DFT results

| formula | space group | system | functional | remark | result |
|---|---|---|---|---|---|
| Na5PaS5 | C2/m | at 300 K | r2SCAN | - | lattice thermal conductivity within one 100 nm grain (a) 1.6 W/(m K); lattice thermal conductivity within one 100 nm grain (b) 3.3 W/(m K); lattice thermal conductivity within one 100 nm grain (c) 1.6 W/(m K) |
| FrZnI₃ | Cmc2₁ | T = 300 K | r2SCAN+rVV10 | - | lattice thermal conductivity within one 100 nm grain (a) 0.26 W/(m K); lattice thermal conductivity within one 100 nm grain (b) 0.13 W/(m K); lattice thermal conductivity within one 100 nm grain (c) 0.26 W/(m K) |
| CFTS | P-42m | T = 300 K | r2SCAN | - | lattice thermal conductivity within one 100 nm grain (a) 4.1 W/(m K); lattice thermal conductivity within one 100 nm grain (b) 4.1 W/(m K); lattice thermal conductivity within one 100 nm grain (c) 3.8 W/(m K) |
| PrYbS₃ | Cmcm | T = 300 K | r2SCAN | metallic, and in good metals electrons carry most of the heat; the lattice part leaves out scattering by electrons, so may be too high | lattice thermal conductivity within one 100 nm grain (a) 3.2 W/(m K); lattice thermal conductivity within one 100 nm grain (b) 1.3 W/(m K); lattice thermal conductivity within one 100 nm grain (c) 1.6 W/(m K) |
| anhydrite III (calcium sulfate) | P6₄22 | T = 600 K | r2SCAN | - | lattice thermal conductivity within one 100 nm grain (a) 1.2 W/(m K); lattice thermal conductivity within one 100 nm grain (b) 1.2 W/(m K) |
| CdAlIO₆ | P-31c | T = 600 K | r2SCAN | - | lattice thermal conductivity within one 100 nm grain (a) 4.0 W/(m K); lattice thermal conductivity within one 100 nm grain (b) 4.0 W/(m K); lattice thermal conductivity within one 100 nm grain (c) 2.0 W/(m K) |
| La₂BiInO₇ | Imma | T = 300 K | r2SCAN | - | lattice thermal conductivity within one 100 nm grain (a) 2.9 W/(m K); lattice thermal conductivity within one 100 nm grain (b) 3.1 W/(m K); lattice thermal conductivity within one 100 nm grain (c) 2.7 W/(m K) |
| CoGaRhO₄ | P4₁22 | T = 600 K | r2SCAN+U | - | lattice thermal conductivity within one 100 nm grain (a) 7.3 W/(m K); lattice thermal conductivity within one 100 nm grain (b) 7.3 W/(m K); lattice thermal conductivity within one 100 nm grain (c) 7.6 W/(m K) |
| boron subphosphide | R-3m | T = 600 K | r2SCAN | - | lattice thermal conductivity within one 100 nm grain (a) 31 W/(m K); lattice thermal conductivity within one 100 nm grain (b) 31 W/(m K); lattice thermal conductivity within one 100 nm grain (c) 29 W/(m K) |
| Sr4SnO6 | R-3c | at 300 K | r2SCAN | - | lattice thermal conductivity within one 100 nm grain (a) 2.3 W/(m K); lattice thermal conductivity within one 100 nm grain (b) 2.3 W/(m K); lattice thermal conductivity within one 100 nm grain (c) 3.7 W/(m K) |
| RbCr₃S₅ | C2/m | T = 300 K | r2SCAN | - | lattice thermal conductivity within one 100 nm grain (a) 1.7 W/(m K); lattice thermal conductivity within one 100 nm grain (b) 8.4 W/(m K); lattice thermal conductivity within one 100 nm grain (c) 2.8 W/(m K) |
| calcium magnesium oxide | Pmmn | T = 300 K | r2SCAN | - | lattice thermal conductivity within one 100 nm grain (a) 5.6 W/(m K); lattice thermal conductivity within one 100 nm grain (b) 3.9 W/(m K); lattice thermal conductivity within one 100 nm grain (c) 3.8 W/(m K) |
| La₂CoHfO₆ | P2₁/c | T = 600 K | r2SCAN+U | - | lattice thermal conductivity within one 100 nm grain (a) 1.9 W/(m K); lattice thermal conductivity within one 100 nm grain (b) 1.6 W/(m K); lattice thermal conductivity within one 100 nm grain (c) 1.8 W/(m K) |
| KNaSe | Pnma | T = 300 K | r2SCAN+rVV10 | - | lattice thermal conductivity within one 100 nm grain (a) 1.3 W/(m K); lattice thermal conductivity within one 100 nm grain (b) 1.8 W/(m K); lattice thermal conductivity within one 100 nm grain (c) 1.4 W/(m K) |
| NiP₂S₆ | C2 | T = 300 K | r2SCAN+rVV10 | - | lattice thermal conductivity within one 100 nm grain (a) 6.8 W/(m K); lattice thermal conductivity within one 100 nm grain (b) 6.4 W/(m K); lattice thermal conductivity within one 100 nm grain (c) 1.6 W/(m K) |
| olivine-type sodium tetrafluoroberyllate | - | T = 300 K | r2SCAN | - | lattice thermal conductivity within one 100 nm grain (a) 1.6 W/(m K); lattice thermal conductivity within one 100 nm grain (b) 2.5 W/(m K); lattice thermal conductivity within one 100 nm grain (c) 2.7 W/(m K) |
| PdCrTiO₆ | P4₂nm | T = 300 K | r2SCAN | - | lattice thermal conductivity within one 100 nm grain (a) 4.7 W/(m K); lattice thermal conductivity within one 100 nm grain (b) 4.7 W/(m K); lattice thermal conductivity within one 100 nm grain (c) 3.4 W/(m K) |
| Ba2P2Se6 | P21/c | at 600 K | r2SCAN+rVV10 | - | lattice thermal conductivity within one 100 nm grain (a) 0.46 W/(m K); lattice thermal conductivity within one 100 nm grain (b) 0.41 W/(m K); lattice thermal conductivity within one 100 nm grain (c) 0.62 W/(m K) |
| Lu2CAt2 | P-3m1 | at 300 K | r2SCAN+rVV10 | - | lattice thermal conductivity within one 100 nm grain (a) 3.4 W/(m K); lattice thermal conductivity within one 100 nm grain (b) 3.4 W/(m K); lattice thermal conductivity within one 100 nm grain (c) 0.33 W/(m K) |
| CuZnSnO₄ | Imma | T = 600 K | r2SCAN | - | lattice thermal conductivity within one 100 nm grain (a) 5.2 W/(m K); lattice thermal conductivity within one 100 nm grain (b) 7.0 W/(m K); lattice thermal conductivity within one 100 nm grain (c) 3.9 W/(m K) |
| PbHfS₃ | Pnma | T = 600 K | r2SCAN+rVV10 | - | lattice thermal conductivity within one 100 nm grain (a) 0.41 W/(m K); lattice thermal conductivity within one 100 nm grain (b) 1.3 W/(m K); lattice thermal conductivity within one 100 nm grain (c) 0.38 W/(m K) |
| manganese phosphorus trisulfide | P-31m | T = 300 K | r2SCAN+rVV10 | - | lattice thermal conductivity within one 100 nm grain (a) 4.2 W/(m K); lattice thermal conductivity within one 100 nm grain (b) 4.2 W/(m K); lattice thermal conductivity within one 100 nm grain (c) 0.87 W/(m K) |
| Cr2WF8 | P-1 | at 300 K | r2SCAN+U | - | lattice thermal conductivity within one 100 nm grain (a) 3.2 W/(m K); lattice thermal conductivity within one 100 nm grain (b) 1.4 W/(m K); lattice thermal conductivity within one 100 nm grain (c) 2.0 W/(m K) |
| iron(II) sulfite | R-3 | T = 600 K | r2SCAN+U | - | lattice thermal conductivity within one 100 nm grain (a) 1.3 W/(m K); lattice thermal conductivity within one 100 nm grain (b) 1.3 W/(m K); lattice thermal conductivity within one 100 nm grain (c) 1.4 W/(m K) |
| Rb4CuSi2O7 | P-1 | at 300 K | r2SCAN | - | lattice thermal conductivity within one 100 nm grain (b) 0.76 W/(m K) |
| Bi₂NiGeO₆ | R3 | T = 300 K | r2SCAN+U | - | lattice thermal conductivity within one 100 nm grain (a) 2.6 W/(m K); lattice thermal conductivity within one 100 nm grain (b) 2.6 W/(m K); lattice thermal conductivity within one 100 nm grain (c) 2.4 W/(m K) |
| HgWO4 | C2/c | at 600 K | r2SCAN | - | lattice thermal conductivity within one 100 nm grain (a) 1.9 W/(m K); lattice thermal conductivity within one 100 nm grain (b) 0.81 W/(m K); lattice thermal conductivity within one 100 nm grain (c) 1.7 W/(m K) |
| GaSiS₃ | P-31m | T = 600 K | r2SCAN+rVV10 | - | lattice thermal conductivity within one 100 nm grain (a) 1.9 W/(m K); lattice thermal conductivity within one 100 nm grain (b) 1.9 W/(m K); lattice thermal conductivity within one 100 nm grain (c) 0.57 W/(m K) |
| Pt₃CrO₈ | P6₃mc | T = 600 K | r2SCAN | - | lattice thermal conductivity within one 100 nm grain (a) 11 W/(m K); lattice thermal conductivity within one 100 nm grain (b) 11 W/(m K); lattice thermal conductivity within one 100 nm grain (c) 5.1 W/(m K) |
| NiGa(BO₃)₂ | P-1 | T = 300 K | r2SCAN+U | - | lattice thermal conductivity within one 100 nm grain (a) 11 W/(m K); lattice thermal conductivity within one 100 nm grain (b) 9.7 W/(m K); lattice thermal conductivity within one 100 nm grain (c) 8.7 W/(m K) |
| Sr4MnTiO8 | Cmmm | at 300 K | r2SCAN+U | - | lattice thermal conductivity within one 100 nm grain (a) 5.6 W/(m K); lattice thermal conductivity within one 100 nm grain (b) 3.8 W/(m K); lattice thermal conductivity within one 100 nm grain (c) 5.5 W/(m K) |
| Sr₂LaSbO₆ | P2₁/c | T = 600 K | r2SCAN | - | lattice thermal conductivity within one 100 nm grain (a) 1.3 W/(m K); lattice thermal conductivity within one 100 nm grain (b) 1.2 W/(m K); lattice thermal conductivity within one 100 nm grain (c) 1.2 W/(m K) |